Calculations on BaLa2O2 (I4/mmm, tetragonal) with r²SCAN yield a volume of the unit cell of 347.3 Å³ and a number of atoms in the cell of 10.
With HSE06+D3(BJ), we obtain for HfTi2Te6 (P-31m) a cell volume (9 atoms) of 231.9 Å³ and a volume per atom of 25.77 Å³.
With r²SCAN, we obtain for face-centered cubic tantalum a unit-cell volume (4 atoms) of 74.76 Å³.
With MS2, we obtain for C15 TaCo2 (Fd-3m, cubic) a cell volume V of 303.4 Å³ and a number of formula units Z of 8.